| formula | symmetry | theory | remark | result |
|---|---|---|---|---|
| YInSe3 | Pnma | GAM | doubtful | mean electronic dielectric constant ε_∞ 10.28; long-wavelength refractive index n_∞ averaged over polarisation directions 3.205 |
| KRbLaYS4 | P2/m, No. 10 | DFT (r2SCAN) | - | mean electronic dielectric constant ε_∞ 4.363; long-wavelength refractive index n_∞ averaged over polarisation directions 2.089 |
| Li2YScSeS3 | Pm | DFT (PBEsol) | - | mean electronic dielectric constant ε_∞ 7.003; long-wavelength refractive index n_∞ averaged over polarisation directions 2.646 |
| BaSrBi2B2S8 | Cm, No. 8 | DFT (PBEsol) | - | mean electronic dielectric constant ε_∞ 7.661; long-wavelength refractive index n_∞ averaged over polarisation directions 2.768 |
| Sc3In2N5 | Immm | DFT (PBEsol) | doubtful | mean electronic dielectric constant ε_∞ 9.533; long-wavelength refractive index n_∞ averaged over polarisation directions 3.087 |
| Li3VO4 | I-42m, No. 121 | r²SCAN+D3(BJ) | - | mean electronic dielectric constant ε_∞ 3.083; long-wavelength refractive index n_∞ averaged over polarisation directions 1.756; refractive index difference n_e − n_o -0.002 |